We ran MACE-MPA-0 (machine-learned potential) on Sc2AlN3 (#164) and found that its unit cell volume (Z = 1) is 63.04 Å³.
We ran r2SCAN on NaCa2RhO4 (#65) and found that its unit cell volume (Z = 2) is 195.8 Å³.
When Ga3Al2Bi5 (#119) is calculated with PET-OMAD-S (machine-learned potential), the unit cell volume (20 atoms) is 636.9 Å³ and the volume per atom is 31.84 Å³.
When CdSi (#63) is calculated with r2SCAN, the unit cell volume is 179.4 Å³ and the number of atoms in the cell is 8.
We ran r2SCAN on AgBi2O3F (P21/m) and found that its unit cell volume is 230.7 Å³, its number of atoms in the cell is 14 and its volume per atom is 16.48 Å³.
When GeS (R-3) is calculated with r²SCAN+rVV10, the unit cell volume (hexagonal axes) is 861.8 Å³ and the number of formula units Z is 18.
When ScCo2Si2 (#139) is calculated with r2SCAN, the unit cell volume is 133.9 Å³, the number of formula units Z is 2 and the volume per atom is 13.39 Å³.
We ran PBE+D3 on CdAs2 (#98) and found that its unit cell volume (12 atoms) is 305.3 Å³.